{"formula": "beta-Si3N4", "sg": "P63/m", "case": "Al in an interstitial position", "xc": "r2SCAN with HSE06 band edges", "remark": "further charges may be stable", "unpaired electron number in the q = +3 state": 0.00, "unpaired electron number in the q = +2 state": 1, "unpaired electron number in the q = +1 state": 0.00, "unpaired electron number in the q = 0 state": 1, "unpaired electron number in the q = -2 state": 1, "unpaired electron number in the q = -3 state": 0.00}
{"formula": "DyPtSb", "sg": "F-43m", "case": "O on Sb's site", "xc": "r2SCAN with HSE06 band edges", "unpaired electron number in the q = 0 state": 1, "unpaired electron number in the q = -1 state": 0.00}
{"formula": "CdZn3Se4", "sg": "P-4m2", "case": "Se interstitial", "xc": "r2SCAN+rVV10 with HSE06 band edges", "unpaired electron number in the q = +1 state": 1, "unpaired electron number in the q = 0 state": 0.00}
{"formula": "orthorhombic Ca3AsN", "case": "La at the Ca position, crystallographic site 4c, frac. coords. [0.01, 0.25, 0.04]", "xc": "r2SCAN with HSE06 band edges", "remark": "further charges may be stable", "unpaired electron number in the q = +1 state": 0.00, "unpaired electron number in the q = 0 state": 1}
{"formula": "Ba3Sc4O9", "sg": "R-3m", "case": "Cl on O's site, site 18h at 0.16 0.84 0.78", "xc": "r2SCAN with HSE06 band edges", "remark": "further charges may be stable", "unpaired electron number in the q = +1 state": 0.00, "unpaired electron number in the q = 0 state": 1}
{"formula": "KCu4AsS4", "sg": "P21", "case": "F at the S position, Wyckoff site 2a, x = 0.34, y = 0.44, z = 0.95", "xc": "r2SCAN with HSE06 band edges", "unpaired electron number in the q = +1 state": 0.00, "unpaired electron number in the q = 0 state": 1, "unpaired electron number in the q = -1 state": 0.00}
{"formula": "orthorhombic BiVO4", "case": "vanadium-site vacancy", "xc": "r2SCAN with HSE06 band edges", "remark": "further charges may be stable", "unpaired electron number in the q = +3 state": 2, "unpaired electron number in the q = +2 state": 1, "unpaired electron number in the q = +1 state": 0.00, "unpaired electron number in the q = -1 state": 2, "unpaired electron number in the q = -5 state": 0.00}
{"formula": "CsSnSe3", "sg": "P-1", "case": "Cl at the Se position, Wyck. 2i, x/a = 0.34, y/b = 0.21, z/c = 0.95", "xc": "r2SCAN+rVV10 with HSE06 band edges", "unpaired electron number in the q = +1 state": 0.00, "unpaired electron number in the q = 0 state": 1, "unpaired electron number in the q = -1 state": 0.00}